Computed values

Formula & Symmetry & Case & Functional & Remark & Result \\
\hline
tetragonal hafnium platinum gallium antimonide (Hf$_2$Pt$_2$GaSb) & I$\bar{4}$2d & - & HSE06 with spin–orbit coupling & - & undoped Seebeck coefficient at 900 K -32 uV/K \\
NH4InCl4 & I41/a & - & r2SCAN+rVV10 & - & electron effective mass m$_n$* (density of states) 0.60 mₑ; conduction-band effective DOS at 300 K 1.2e+19 cm^-3; energy offset of the second conduction band from the first 0.92 eV; effective mass of holes 10 mₑ; density-of-states mass m$_d$* for holes 20 mₑ; hole effective density of states (Nv) at 300 K 2.3e+21 cm^-3 \\
weberite-type TaY$_3$O$_7$ & C222$_1$ & - & r2SCAN meta-GGA & - & s$_{11}$(0 K) 7.20 1/TPa; s$_{22}$(0 K) 4.09 1/TPa; s$_{33}$(0 K) 4.22 1/TPa; s$_{12}$(0 K) -1.09 1/TPa; s$_{13}$(0 K) -2.06 1/TPa; s$_{23}$(0 K) -1.02 1/TPa \\
tetragonal Y$_5$ScMg$_4$ intermetallic & P4/mmm & (101) facet, outermost layer YMg, subsurface YMg and YSc & r2SCAN meta-GGA & - & isotropic part of the surface stress tensor (positive for tension) 1.5 N/m \\
film of LaPd$_3$(110) on TiS$_3$(001) & - & - & r2SCAN+rVV10 with HSE06 band edges & this method failed a lab check: a barrier's change between two metals on one substrate & n-SBH 0.28 eV; p-SBH 0.81 eV \\
amorphous Si60C40 at 2.644 g/cm³ & - & - & r2SCAN+rVV10 & a learned potential made the glass & harmonic specific heat at 500 K 0.964 J/(g K); harmonic specific heat at 600 K 1.01 J/(g K) \\
Cs2Po & Fm-3m & - & r2SCAN shifted to the HSE06 gap with spin–orbit coupling & - & α$_{dir}$(589 nm) 0.00 per μm; ideal solar cell efficiency for a 0.5 μm thick absorber with direct absorption only 14.5 % \\
CaF$_2$/Si(111) heterojunction with Ga replacing an interfacial Si atom & - & areal density 1.95 × 10¹⁴ cm⁻² & HSE06 hybrid DFT & a nearly equal site gives another shift; this method puts another site lower; an idealized interface; this method failed its lab check & site energy w.r.t. the main interface site (substitutional, bulk-like Si) 0.10 eV; dopant energy on the Si lattice site in the second Si atomic layer from the interface, relative to the primary interface site 0.00 eV; site energy w.r.t. the main interface site (substitutional, 1st Si atomic layer) -0.08 eV \\
orthorhombic CaMg$_{10}$Ag$_2$ intermetallic & Fmmm & - & r2SCAN meta-GGA & - & interstitial electron count per f.u. 3.95 \\
orthorhombic ordered Mg$_{0.4}$Cd$_{0.2}$Zn$_{0.4}$Se (010) & Imm2 & outermost layer ZnSe, subsurface MgSe, from the bulk band edges & HSE06 hybrid DFT & - & surface ionization potential (IP) 6.52 eV \\
tetragonal barium iron boride (BaFeB) & P4/nmm & - & r2SCAN+rVV10 & - & maximum integrated spin magnetization within an atomic sphere 1.19 μ_B \\
monoclinic manganese titanium selenide (MnTi$_2$Se$_4$) & C2/m & - & HSE06 hybrid DFT & - & calculated lowest direct bandgap 0.95 eV \\
Pt$_2$B(0001)/Si$_2$CN$_4$(100) & - & - & r2SCAN+rVV10 & this method failed a lab check: work of separation & work of separation per unit area 1.39 J/m² \\
tetragonal Al$_2$Co$_2$PtFeTi$_2$ & P$\bar{4}$m2 & - & DFT (PBEsol) & - & crystallographic density D$_x$ 8.489 g/cm^3; mean distance to the closest neighbouring atom 2.514 Å; lattice parameter a 4.053 Å; lattice parameter c 6.175 Å; average of the 8 shortest interatomic distances from the Pt site 2.598 Å \\
cubic cesium mercury indium bromide (Cs$_2$HgInBr$_6$) & Fm$\bar{3}$m & - & r2SCAN+rVV10 & - & rigidity modulus 11 GPa; Young modulus 30 GPa \\
BaYAgS2Te & Cmcm & - & r2SCAN+D3(BJ)-ATM & doubtful & ⟨ε$_∞$⟩ 6.077; static refractive index n(0) averaged over directions 2.465 \\
monoclinic Cd$_2$Cs$_2$Te$_2$S & C2/m & - & r2SCAN+rVV10 & - & electron effective mass m* 0.41 mₑ \\
tetragonal BaMn$_2$Sn$_2$ intermetallic & I4/mmm & - & r2SCAN meta-GGA & - & relative change in magnetic moment per unit volumetric strain, (dM/M)/(dV/V) 0.31; bulk modulus of elasticity 48.9 GPa \\
orthorhombic AgZnIn$_2$ intermetallic & Amm2 & - & r2SCAN meta-GGA & - & rigidity modulus 20.2 GPa; Young modulus 54.4 GPa; Poisson coefficient 0.35; crystallographic density D$_x$ 8.02 g/cm^3; bulk modulus of elasticity 55.4 GPa; elastic anisotropy index Aᵁ 0.88 \\
monoclinic PtY$_6$P$_2$S$_3$ & C2/m & - & r2SCAN meta-GGA & - & ε$_2$ at 3 eV excluding the intraband (Drude) term 5.5; ε$_2$ at 5 eV excluding the intraband (Drude) term 7.2 \\
BaMn2P2 & I4/mmm & - & a test of r2SCAN's magnetic order (no splitting calculated) & - & average altermagnetic spin splitting (HSE06) 0.000 eV \\
monoclinic AgGaSe$_2$O$_8$ & C2/m & at T = 300 K & r2SCAN meta-GGA & - & phononic part of the thermal conductivity 1.2 W/m·K; lattice thermal conductivity without isotope scattering 1.2 W/m·K; phonon thermal conductivity for a grain size of 100 nm 1.2 W/m·K; lattice contribution to the thermal diffusivity 0.54 mm²/s; constant-volume heat capacity 2.31 MJ/(m³ K) \\
monoclinic potassium plutonium hafnium selenide (K$_2$Pu$_2$HfSe$_6$) & C2/m & - & HSE06 hybrid DFT & - & calculated lowest direct bandgap 2.24 eV \\
triclinic C$_5$H$_{10}$BrN$_3$O & P$\bar{1}$ & - & r2SCAN+rVV10 & - & electron effective mass m$_n$* (density of states) 4.2 mₑ; conduction-band effective DOS at 300 K 2.2e+20 cm^-3; energy offset of the second conduction band from the first 0.85 eV; effective mass of holes 10 mₑ; density-of-states mass m$_d$* for holes 10 mₑ; hole effective density of states (Nv) at 300 K 8.4e+20 cm^-3 \\
La4PtIn12 & Im-3m & - & r2SCAN meta-GGA & - & ΔH$_f$ -0.65 eV atom⁻¹ \\
α-selenium dioxide & - & - & vdW-DF-cx & - & calculated VBM–CBM gap 3.38 eV \\
tetragonal Ta$_4$CoNi intermetallic & I422 & - & r2SCAN meta-GGA & - & NN Co–Ni separation 2.45 Å; NN Ta–Co separation 2.61 Å \\
monoclinic sodium indium germanide (Na$_2$In$_3$Ge) & Cm & - & r2SCAN meta-GGA & - & DOS at E$_F$ 0.26 per eV per atom \\
Ti$_2$GaC(0001)/GaP(110) & - & - & r2SCAN+rVV10 & - & shortest nearest-neighbour distance across the interface 2.43 Å; dipole potential step across the interface 0.21 eV \\
orthorhombic Sc$_2$CoPdGa$_4$ intermetallic & Amm2 & - & r2SCAN meta-GGA & - & V$_{zz}$ at the Co nucleus -3.96 ×10²¹ V/m²; asymmetry parameter η of the Co EFG tensor 0.99; Co quadrupolar coupling magnitude 40.2 MHz; highest pure quadrupole resonance frequency of cobalt 7.71 MHz; V$_{zz}$ at the Pd nucleus 4.96 ×10²¹ V/m²; asymmetry parameter η of the Pd EFG tensor 0.02 \\
cubic lead titanate & Pm$\bar{3}$m & - & HSE06 hybrid DFT & - & calculated VBM–CBM gap 2.52 eV \\
trigonal Ba$_6$IrAg intermetallic & P$\bar{3}$1c & - & r2SCAN meta-GGA & - & rigidity modulus 6.0 GPa; Young modulus 15.4 GPa; Poisson coefficient 0.28; crystallographic density D$_x$ 4.50 g/cm^3; bulk modulus of elasticity 11.7 GPa; elastic anisotropy index Aᵁ 1.2 \\